Calculated properties

[r²SCAN] Au7Al3 (space group No. 186): states at Fermi level with spin-orbit coupling = 0.31 per eV per atom
[r²SCAN] SrAuZn2Si (space group No. 107): states at Fermi level with spin-orbit coupling = 0.29 per eV per atom
[r²SCAN] Mg5Au3Sn (space group P63/mcm): states at Fermi level with spin-orbit coupling = 0.28 per eV per atom
[r2SCAN+rVV10] La5BiS4 (space group I4/mmm): states at Fermi level with spin-orbit coupling = 0.49 per eV per atom